| compound | symmetry | theory | direction-averaged ρλ [10⁻¹⁶ Ω m²] | ρλ perpendicular to the c-axis [10⁻¹⁶ Ω m²] | out-of-plane (c-axis) ρλ product [10⁻¹⁶ Ω m²] | Poisson's ratio (Voigt–Reuss–Hill average) | polycrystalline longitudinal sound velocity [km s⁻¹] | polycrystalline shear wave velocity [km s⁻¹] |
|---|---|---|---|---|---|---|---|---|
| MgScCu2 | P4/mmm | GGA-PBEsol | 9.220 | 10.17 | 7.769 | 0.288 | 5.105 | 2.788 |
| tetragonal intermetallic NbIr2Cu | No. 139 | GGA-PBEsol | 9.000 | 11.50 | 6.271 | 0.322 | 5.247 | 2.691 |
| MgLa2Y | P4mm | GGA-PBEsol | 14.27 | 12.76 | 18.71 | 0.240 | 3.419 | 2.000 |